Calculated properties

r2SCAN meta-GGA predicts that a (110)-oriented film of AgCu3 (roughly 8 Å in thickness, a {100} face of the cubic parent, outermost silver substituted with indium) has a density of states within about 0.2 eV of the Fermi level of 0.353 states/eV per atom.
r2SCAN+D3(BJ) gives HfTiZr2Te8 (C2) a volume of 29.8 Å³ per atom.